DFT results

crystal & space group & theory & result \\
\hline
1T-TaSe2 & - & r2SCAN+rVV10 & rms thermal displacement of Ta atoms parallel to c at 298 K 0.088 Å; r.m.s. amplitude of thermal vibration of Ta transverse to the c-axis at T = 298 K 0.077 Å; rms thermal displacement of Se atoms parallel to c at 298 K 0.084 Å; r.m.s. amplitude of thermal vibration of Se transverse to the c-axis at T = 298 K 0.075 Å \\
K2TiO3 & #63 & DFT (r2SCAN) & square root of the a-axis mean-square displacement of O at 298 K 0.128 Å; r.m.s. amplitude of vibration of oxygen parallel to the b axis at 298 K 0.123 Å; rms thermal displacement of O atoms parallel to c at 298 K 0.124 Å \\
weberite-type Na2Te2O7 & - & DFT (r2SCAN) & square root of the a-axis mean-square displacement of O at 298 K 0.086 Å; r.m.s. amplitude of vibration of oxygen parallel to the b axis at 298 K 0.098 Å; rms thermal displacement of O atoms parallel to c at 298 K 0.089 Å \\
SrTi(BO3)2 & R-3 & DFT (r2SCAN) & rms thermal displacement of Sr atoms parallel to c at 298 K 0.087 Å; r.m.s. amplitude of thermal vibration of Sr transverse to the c-axis at T = 298 K 0.097 Å; rms thermal displacement of Ti atoms parallel to c at 298 K 0.081 Å; r.m.s. amplitude of thermal vibration of Ti transverse to the c-axis at T = 298 K 0.064 Å; rms thermal displacement of B atoms parallel to c at 298 K 0.085 Å; r.m.s. amplitude of thermal vibration of B transverse to the c-axis at T = 298 K 0.071 Å \\